{"compound": "sternbergite (Fe2AgS3)", "system": "temperature: 300 K", "method": "DFT (r2SCAN)", "median vg of heat-carrying phonons along the κ_max direction [km/s]": 1.8, "median lifetime of heat-carrying phonons along the direction of highest thermal conductivity [ps]": 22}
{"compound": "Sc2C3N6", "space_group": "R-3c", "system": "temperature: 600 K", "method": "DFT (r2SCAN)", "median group speed of heat-conducting phonon modes [km/s]": 3.1}
{"compound": "CrInCl6", "space_group": "C2", "system": "temperature: 600 K", "method": "r2SCAN+U+rVV10", "median group speed of heat-carrying modes in the direction of poorest heat conduction [km/s]": 1.3, "median lifetime of phonons carrying heat along the worst-conducting direction [ps]": 9.1}